Computed values

| Crystal | Space group | Functional | Result |
|---|---|---|---|
| InAlS3 | Cmc21 | r²SCAN+rVV10 | in-plane effective electron mass m*_e,∥ 0.39 m₀; m*_DOS (electrons) 0.38 m₀; effective conduction band density of states (300 K) 5.9e+18 cm^-3; ΔE to next CB 0.81 eV; m_h* 1.3 m₀; in-plane m_h* 1.9 m₀ |
| Gd(NO3)(OH)2 | P21 | r²SCAN+rVV10 | in-plane effective electron mass m*_e,∥ 8.2 m₀; m*_DOS (electrons) 23 m₀; effective conduction band density of states (300 K) 2.8e+21 cm^-3; energy offset of the next same-spin conduction band 0.00 eV; m_h* 17 m₀; in-plane m_h* 14 m₀ |
| SrSnBr4 | C2/m | r²SCAN+rVV10 | in-plane effective electron mass m*_e,∥ 0.48 m₀; m*_DOS (electrons) 0.89 m₀; effective conduction band density of states (300 K) 2.1e+19 cm^-3; ΔE to next CB 1.21 eV; m_h* 1.1 m₀; in-plane m_h* 0.95 m₀ |
| Ca2(O2)Cl2 | C2/m | r²SCAN+rVV10 | in-plane effective electron mass m*_e,∥ 0.90 m₀; m*_DOS (electrons) 7.5 m₀; effective conduction band density of states (300 K) 5.1e+20 cm^-3; ΔE to next CB 2.28 eV; m_h* 2.8 m₀; in-plane m_h* 1.9 m₀ |
| NbS2BrCl | P-1 | r²SCAN+rVV10 | in-plane effective electron mass m*_e,∥ 1.1 m₀; m*_DOS (electrons) 2.6 m₀; effective conduction band density of states (300 K) 1.1e+20 cm^-3; ΔE to next CB 0.43 eV; m_h* 2.5 m₀; in-plane m_h* 4.1 m₀ |